{"formula": "triclinic C2H6N8O5", "sg": "P-1, #2", "xc": "r2SCAN+rVV10", "elastic stiffness constant C45 [GPa]": -2.3, "elastic stiffness constant C46 [GPa]": -0.2, "elastic stiffness constant C56 [GPa]": 0.1}
{"formula": "Ta3CoN", "sg": "P-1", "xc": "DFT (r2SCAN)", "elastic stiffness constant C45 [GPa]": 8.9, "elastic stiffness constant C46 [GPa]": 2.5, "elastic stiffness constant C56 [GPa]": -1.0}
{"formula": "rhombohedral FeGaB2O6", "sg": "R-3, #148", "xc": "r2SCAN+U", "elastic stiffness constant C15 [GPa]": -7.3}
{"formula": "trigonal ScCo2La3O9", "sg": "P-3m1, #164", "xc": "r2SCAN+U", "elastic stiffness constant C11 [GPa]": 355, "elastic stiffness constant C12 [GPa]": 118, "elastic stiffness constant C13 [GPa]": 125, "elastic stiffness constant C33 [GPa]": 304, "elastic stiffness constant C44 [GPa]": 137, "elastic stiffness constant C14 [GPa]": -24.4}
{"formula": "tetragonal Cu3Ca5", "sg": "I4/mcm, #140", "xc": "DFT (r2SCAN)", "elastic stiffness constant C11 [GPa]": 53.4, "elastic stiffness constant C12 [GPa]": 20.3, "elastic stiffness constant C13 [GPa]": 25.5, "elastic stiffness constant C33 [GPa]": 45.3, "elastic stiffness constant C44 [GPa]": 15.4, "elastic stiffness constant C66 [GPa]": 16.4}
{"formula": "triclinic C18H12Lu2O14", "sg": "P-1, #2", "xc": "r2SCAN+rVV10", "elastic stiffness constant C24 [GPa]": 6.8, "elastic stiffness constant C25 [GPa]": -9.4, "elastic stiffness constant C26 [GPa]": -8.1, "elastic stiffness constant C34 [GPa]": 23.1, "elastic stiffness constant C35 [GPa]": -13.4, "elastic stiffness constant C36 [GPa]": 8.5}
{"formula": "hexagonal silicon pyrophosphate", "sg": "P63/m, #176", "xc": "DFT (r2SCAN)", "elastic stiffness constant C11 [GPa]": 182, "elastic stiffness constant C12 [GPa]": -5.4, "elastic stiffness constant C13 [GPa]": 54.1, "elastic stiffness constant C33 [GPa]": 371, "elastic stiffness constant C44 [GPa]": 48.4}
{"formula": "orthorhombic lithium zinc iodide", "sg": "Pnma, #62", "xc": "r2SCAN+rVV10", "elastic stiffness constant C44 [GPa]": 9.3, "elastic stiffness constant C55 [GPa]": 8.6, "elastic stiffness constant C66 [GPa]": 9.7}
{"formula": "hexagonal Hf4C2TeSe", "sg": "P-6m2, #187", "xc": "DFT (r2SCAN)", "elastic stiffness constant C11 [GPa]": 294, "elastic stiffness constant C12 [GPa]": 82.0, "elastic stiffness constant C13 [GPa]": 92.6, "elastic stiffness constant C33 [GPa]": 312, "elastic stiffness constant C44 [GPa]": 123}
{"formula": "tetragonal Ti2ZrMg", "sg": "P4mm, #99", "xc": "DFT (r2SCAN)", "elastic stiffness constant C11 [GPa]": 162, "elastic stiffness constant C12 [GPa]": 28.1, "elastic stiffness constant C13 [GPa]": 55.6, "elastic stiffness constant C33 [GPa]": 111, "elastic stiffness constant C44 [GPa]": 57.4, "elastic stiffness constant C66 [GPa]": 21.8}
{"formula": "rhombohedral Sc2PSe", "sg": "R-3m, #166", "xc": "DFT (r2SCAN)", "elastic stiffness constant C11 [GPa]": 178, "elastic stiffness constant C12 [GPa]": 47.0, "elastic stiffness constant C13 [GPa]": 58.3, "elastic stiffness constant C33 [GPa]": 162, "elastic stiffness constant C44 [GPa]": 75.5, "elastic stiffness constant C14 [GPa]": 17.9}
{"formula": "Sr2Au4Ge3Si", "sg": "P-4m2", "xc": "DFT (r2SCAN)", "elastic stiffness constant C11 [GPa]": 117, "elastic stiffness constant C12 [GPa]": 51.1, "elastic stiffness constant C13 [GPa]": 71.3, "elastic stiffness constant C33 [GPa]": 128, "elastic stiffness constant C44 [GPa]": 25.1, "elastic stiffness constant C66 [GPa]": 23.1}
{"formula": "Y10FeCd3", "sg": "P63/mmc", "xc": "DFT (r2SCAN)", "elastic stiffness constant C11 [GPa]": 80.7, "elastic stiffness constant C12 [GPa]": 33.4, "elastic stiffness constant C13 [GPa]": 33.2, "elastic stiffness constant C33 [GPa]": 93.3, "elastic stiffness constant C44 [GPa]": 27.8}
{"formula": "monoclinic CuLa6Te5", "sg": "C2/m, #12", "xc": "r2SCAN+rVV10", "elastic stiffness constant C46 [GPa]": 16.6}
{"formula": "Ba2GeO2S2", "sg": "P21/m", "xc": "DFT (r2SCAN)", "elastic stiffness constant C46 [GPa]": 2.3}
{"formula": "hexagonal In3AuIr2Y3", "sg": "P-62m, #189", "xc": "DFT (r2SCAN)", "elastic stiffness constant C11 [GPa]": 144, "elastic stiffness constant C12 [GPa]": 96.1, "elastic stiffness constant C13 [GPa]": 95.2, "elastic stiffness constant C33 [GPa]": 124, "elastic stiffness constant C44 [GPa]": 56.5}